Within HSE06, Ni2PdCoN (P4/mmm) (remark: not the ground state) is found to have a magnetic moment of 0.94 μB/formula unit.
Sr4Ga3Si (Pmm2) was studied in r2SCAN, where its net magnetic moment per f.u. equals 0.00 μB.
Within PBEsol+SOC, SrMnTeO6 (P312) (remark: other calculations of this phase find no net moment) is found to have a total spin moment of 3.00 μB per formula unit.
Within r2SCAN, Co7La4Ge6 (Im-3m) is found to have a magnetic moment of 0.97 μB/formula unit.
Within SOGGA, AuMnSc2C (P4/mmm) (remark: not the ground state; doubtful) is found to have a total magnetization of 1.27 μB per formula unit.
Within r2SCAN+rVV10, Ir2La4Br (R-3m) is found to have a total magnetization of 0.00 μB per formula unit.
Within r2SCAN, TaGaSr2O6 (I4/m) is found to have a magnetic moment per formula unit of 0.00 μB.
Within r2SCAN, AuRbGe2Cl6 (Pa-3) is found to have a total magnetic moment per formula unit of 0.00 μB.
Within r2SCAN, InSnF5 (P2/c) is found to have a magnetic moment per formula unit of 0.00 μB.
Within r2SCAN, Sc3LiSb4 (Pm-3m) is found to have a net magnetic moment of 0.00 μB per formula unit.
Within r2SCAN, HoSeH (P-6m2) (remark: not the ground state) is found to have a magnetic moment of 3.95 μB/formula unit.
Rb4SCl2 (I41/amd) was studied in r2SCAN+rVV10, where its net moment equals 0.00 μB/formula unit.
Within r2SCAN+rVV10, Tl4LiCl5 (P4/m) is found to have a magnetic moment of 0.00 μB/formula unit.
MgLi2S2 (R3m) was studied in r2SCANh, where its magnetic moment equals 0.00 μB per formula unit.
Within SCAN+rVV10, Al2PdNi5 (I4/mmm) (remark: another spin order may be lower) is found to have a total magnetic moment of 1.79 μB/formula unit.
Within r2SCAN+rVV10, Ag3Ba2C8 (R-3m) is found to have a magnetic moment per formula unit of 0.00 μB.